Computed values

r2SCAN+U+rVV10 gives NiRe2O8 (space group C2/m) a C_v(50 K) of 51 J/(mol K), a C_v(100 K) of 104 J/(mol K), a C_v(200 K) of 167 J/(mol K), a C_v(298 K) of 199 J/(mol K), a C_v(600 K) of 245 J/(mol K) and a C_v(1000 K) of 262 J/(mol K).
DFT-r2SCAN predicts that lithium erbium germanide (LiErGe) (space group P-62m) has a C_v(50 K) of 21.3 J/(mol K), a C_v(100 K) of 42.0 J/(mol K), a C_v(200 K) of 60.9 J/(mol K), a C_v(298 K) of 67.5 J/(mol K), a C_v(600 K) of 72.9 J/(mol K) and a C_v(1000 K) of 74.1 J/(mol K).
r2SCAN+rVV10 predicts that Ba2IP7 (space group P21/m) has a C_v(50 K) of 81 J/(mol K), a C_v(100 K) of 135 J/(mol K), a C_v(200 K) of 195 J/(mol K), a C_v(298 K) of 220 J/(mol K), a C_v(600 K) of 241 J/(mol K) and a C_v(1000 K) of 246 J/(mol K).
r2SCAN+rVV10 gives BiS3Sb (space group Pnma) a C_v(50 K) of 43.5 J/(mol K), a C_v(100 K) of 80.0 J/(mol K), a C_v(200 K) of 109.0 J/(mol K), a C_v(298 K) of 117.0 J/(mol K), a C_v(600 K) of 122.5 J/(mol K) and a C_v(1000 K) of 124.0 J/(mol K).
r2SCAN+rVV10 gives Ag2SiTe4Zn (space group I-4) a C_v(50 K) of 93.6 J/(mol K), a C_v(100 K) of 147.2 J/(mol K), a C_v(200 K) of 180.8 J/(mol K), a C_v(298 K) of 190.4 J/(mol K), a C_v(600 K) of 196.8 J/(mol K) and a C_v(1000 K) of 198.4 J/(mol K).
r2SCAN+rVV10 predicts that SrSnSe3 (space group Pnma) has a C_v(50 K) of 52.0 J/(mol K), a C_v(100 K) of 94.5 J/(mol K), a C_v(200 K) of 116.0 J/(mol K), a C_v(298 K) of 120.5 J/(mol K), a C_v(600 K) of 123.5 J/(mol K) and a C_v(1000 K) of 124.5 J/(mol K).
r2SCAN+rVV10 predicts that AgF2O (space group C2) has a C_v(50 K) of 30.4 J/(mol K), a C_v(100 K) of 54.4 J/(mol K), a C_v(200 K) of 78.0 J/(mol K), a C_v(298 K) of 86.4 J/(mol K), a C_v(600 K) of 94.4 J/(mol K) and a C_v(1000 K) of 97.6 J/(mol K).
r2SCAN+U gives K2FeF4 (space group I4/mmm) a C_v(50 K) of 48.3 J/(mol K), a C_v(100 K) of 101.5 J/(mol K), a C_v(200 K) of 144.2 J/(mol K), a C_v(298 K) of 158.9 J/(mol K), a C_v(600 K) of 170.1 J/(mol K) and a C_v(1000 K) of 172.9 J/(mol K).
DFT-r2SCAN predicts that barium copper silicide (BaCu9Si4) (space group I4/mcm) has a C_v(50 K) of 77 J/(mol K), a C_v(100 K) of 199 J/(mol K), a C_v(200 K) of 295 J/(mol K), a C_v(298 K) of 323 J/(mol K), a C_v(600 K) of 343 J/(mol K) and a C_v(1000 K) of 347 J/(mol K).
DFT-r2SCAN gives Ba3Cu2Er2O10Pt (space group C2/m) a C_v(50 K) of 83 J/(mol K), a C_v(100 K) of 189 J/(mol K), a C_v(200 K) of 313 J/(mol K), a C_v(298 K) of 373 J/(mol K), a C_v(600 K) of 427 J/(mol K) and a C_v(1000 K) of 441 J/(mol K).
DFT-r2SCAN predicts that F2O3TeZn2 (space group Pnma) has a C_v(50 K) of 31.2 J/(mol K), a C_v(100 K) of 83.2 J/(mol K), a C_v(200 K) of 139.2 J/(mol K), a C_v(298 K) of 164.0 J/(mol K), a C_v(600 K) of 188.8 J/(mol K) and a C_v(1000 K) of 195.2 J/(mol K).
DFT-r2SCAN predicts that silver copper palladium fluoride (AgCu2PdF8) (space group C2/m) has a C_v(50 K) of 65 J/(mol K), a C_v(100 K) of 146 J/(mol K), a C_v(200 K) of 232 J/(mol K), a C_v(298 K) of 264 J/(mol K), a C_v(600 K) of 289 J/(mol K) and a C_v(1000 K) of 295 J/(mol K).
DFT-r2SCAN gives Ge3O8Zn2 (space group C2/m) a C_v(50 K) of 25 J/(mol K), a C_v(100 K) of 81 J/(mol K), a C_v(200 K) of 176 J/(mol K), a C_v(298 K) of 234 J/(mol K), a C_v(600 K) of 296 J/(mol K) and a C_v(1000 K) of 313 J/(mol K).
DFT-r2SCAN predicts that the La-Pd-Tl compound LaPdTl (space group P-62m) has a C_v(50 K) of 46.5 J/(mol K), a C_v(100 K) of 65.7 J/(mol K), a C_v(200 K) of 72.3 J/(mol K), a C_v(298 K) of 73.8 J/(mol K), a C_v(600 K) of 74.4 J/(mol K) and a C_v(1000 K) of 74.7 J/(mol K).
r2SCAN+rVV10 predicts that barium erbium silver selenide (BaErAgSe3) (space group Cmcm) has a C_v(50 K) of 71.4 J/(mol K), a C_v(100 K) of 118.2 J/(mol K), a C_v(200 K) of 140.4 J/(mol K), a C_v(298 K) of 145.2 J/(mol K), a C_v(600 K) of 148.8 J/(mol K) and a C_v(1000 K) of 149.4 J/(mol K).
DFT-r2SCAN predicts that Ba2TiSnO6 (space group Fm-3m) has a C_v(50 K) of 34 J/(mol K), a C_v(100 K) of 93 J/(mol K), a C_v(200 K) of 169 J/(mol K), a C_v(298 K) of 204 J/(mol K), a C_v(600 K) of 236 J/(mol K) and a C_v(1000 K) of 244 J/(mol K).
r2SCAN+rVV10 gives zinc platinum oxide (ZnPt3O8) (space group R-3m) a C_v(50 K) of 36 J/(mol K), a C_v(100 K) of 80 J/(mol K), a C_v(200 K) of 166 J/(mol K), a C_v(298 K) of 220 J/(mol K), a C_v(600 K) of 275 J/(mol K) and a C_v(1000 K) of 290 J/(mol K).
DFT-r2SCAN gives wurtzite-stannite Ag2S4SiZn a C_v(50 K) of 60.8 J/(mol K), a C_v(100 K) of 108.0 J/(mol K), a C_v(200 K) of 157.6 J/(mol K), a C_v(298 K) of 177.6 J/(mol K), a C_v(600 K) of 193.6 J/(mol K) and a C_v(1000 K) of 197.6 J/(mol K).
DFT-r2SCAN predicts that silver zinc fluoride (AgZnF6) (space group P-31c) has a C_v(50 K) of 33.6 J/(mol K), a C_v(100 K) of 88.0 J/(mol K), a C_v(200 K) of 147.2 J/(mol K), a C_v(298 K) of 171.2 J/(mol K), a C_v(600 K) of 191.2 J/(mol K) and a C_v(1000 K) of 196.8 J/(mol K).
DFT-r2SCAN gives yttrium hafnium nitride (YHf3N4) (space group P63/mmc) a C_v(50 K) of 30.4 J/(mol K), a C_v(100 K) of 73.6 J/(mol K), a C_v(200 K) of 129.6 J/(mol K), a C_v(298 K) of 159.2 J/(mol K), a C_v(600 K) of 188.0 J/(mol K) and a C_v(1000 K) of 195.2 J/(mol K).
r2SCAN+U gives yttrium chromium vanadium oxide (Y2CrVO8) (space group F222) a C_v(50 K) of 31 J/(mol K), a C_v(100 K) of 98 J/(mol K), a C_v(200 K) of 181 J/(mol K), a C_v(298 K) of 222 J/(mol K), a C_v(600 K) of 272 J/(mol K) and a C_v(1000 K) of 289 J/(mol K).
DFT-r2SCAN gives Ag2Fe2O5Se2Sr3 (space group I4/mmm) a C_v(50 K) of 95 J/(mol K), a C_v(100 K) of 190 J/(mol K), a C_v(200 K) of 277 J/(mol K), a C_v(298 K) of 309 J/(mol K), a C_v(600 K) of 337 J/(mol K) and a C_v(1000 K) of 344 J/(mol K).
r2SCAN+rVV10 predicts that GeInTe3 (space group P-31m) has a C_v(50 K) of 63.5 J/(mol K), a C_v(100 K) of 97.5 J/(mol K), a C_v(200 K) of 116.0 J/(mol K), a C_v(298 K) of 120.5 J/(mol K), a C_v(600 K) of 123.5 J/(mol K) and a C_v(1000 K) of 124.5 J/(mol K).
DFT-r2SCAN predicts that EuH2 (europium dihydride) (space group Pnma) has a C_v(50 K) of 14.7 J/(mol K), a C_v(100 K) of 21.9 J/(mol K), a C_v(200 K) of 29.7 J/(mol K), a C_v(298 K) of 40.5 J/(mol K), a C_v(600 K) of 60.9 J/(mol K) and a C_v(1000 K) of 69.0 J/(mol K).